Computed values

formula & space group & functional & remark & total spin moment [μB/formula unit] \\
\hline
Sr2RuZnO6 & I4/m & PBEsol+SOC & - & 1.98 \\
TbB$_{3}$O$_{6}$ & P2$_{1}$, No. 4 & GGA-PBE & 4f moments left out & 0.00 \\
Ba$_{2}$LuZrHO$_{5}$ & I4mm, No. 107 & r2SCAN meta-GGA & - & 0.00 \\
Rb$_{3}$AcNp$_{2}$Te$_{6}$ & C2/m, No. 12 & r2SCAN+rVV10 & - & 8.00 \\
TlBiO$_{2}$(NO$_{3}$)$_{2}$ & P-1, No. 2 & r2SCAN+rVV10 & - & 0.00 \\
TiW2B4 & Immm & r2SCAN meta-GGA & - & 0.00 \\
MgCr$_{2}$O$_{4}$ & Fd-3m, No. 227 & r2SCAN+U & in its own antiferromagnetic order & 0.00 \\
Mn$_{4}$NiIr$_{3}$ & I4/mmm, No. 139 & GGA-PBEsol & another spin order may be lower & 15.74 \\
SrTi$_{11}$O$_{20}$ & P-1, No. 2 & r2SCAN+U & - & 0.00 \\
La$_{4}$Co$_{3}$ & R-3m, No. 166 & r2SCAN meta-GGA & - & 0.00 \\
CePmN2 & R-3m & r2SCAN meta-GGA & 4f moments left out; the magnetic order is undecided & 0.00 \\
Ag$_{3}$VF$_{8}$ & Cmcm, No. 63 & r2SCAN meta-GGA & - & 0.00 \\